Calculated properties

* NbMo₁₁ (space group Immm): DFT (r2SCAN) calculated band gap 0.00 eV
* Ba₆Sc₂Ga₄O₁₅ (space group P2/c): DFT (r2SCAN) EFG V_zz (Sc) 4.52 ×10²¹ V/m², electric field gradient asymmetry η at the scandium nucleus 0.31, magnitude of C_Q(Sc) 24.1 MHz, highest nuclear quadrupole resonance frequency of scandium 5.10 MHz